First-principles data

PET-MAD-S 1.6 (machine-learned potential) run on tetragonal BaSi2 (barium disilicide) [I4_1/amd] finished: conventional cell volume (Z = 4) = 310.6 Å³, volume per atom = 25.88 Å³